| Crystal | Symmetry | Theory | TCW [K] | experiment |
|---|---|---|---|---|
| MnF4 | Cmce | r²SCAN+U+rVV10 | -36 | MnF4 (amorphous): Curie-Weiss temperature = -10 K (90 to 295 K, magnetic susceptibility) |
| CuZn3W4O16 | P2 | r²SCAN+U | -1.7 | - |
| Pb8Fe3F24 | P-1 | r²SCAN+U | -93 | - |
| Rb2ReF7 | C2/c | r²SCAN | -0.97 | - |
| CsBaFe2Cl8 | C2/m | r²SCAN | 13 | - |
| Ba3Ti2TaO9 | P-3m1 | r²SCAN | 327 | - |
| Ca2InOsO6 | P2_1/c | r²SCAN | -89 | - |
| Sc4CP | C2/c | r²SCAN | 58 | - |
| calcium ferrite-type NaMn2O4 | - | r²SCAN+U | 56 | - |
| Zr3Au5 | P4/mmm | r²SCAN | 83 | - |
| Y5Sc4Ga4 | I4/m | r²SCAN | 3.5 | - |
| Cu3B7O13I | F-43c | r²SCAN+U | -19 | - |
| InCrTeO6 | P-31c | r²SCAN+U | -33 | - |
| Mg3NiO4 | Cmmm | r²SCAN+U | 0.24 | - |
| Fe(CO3)(SO4) | P-1 | r²SCAN+U+rVV10 | -57 | - |